Compound & Space group & Theory & Electron effective mass [m₀] \\
\hline
MgHgTe$_{2}$ & #160 & r2SCAN+rVV10 & 0.07 \\
Ba2TiO4 & P21/c & r²SCAN & 1.20 \\